NiRuSbO6 [P-31c] | r²SCAN+U | largest on-site spin moment (sphere-integrated) 1.73 Bohr magnetons | total energy of the lowest non-AM ordering minus that of the lowest AM ordering -26 meV per magnetic atom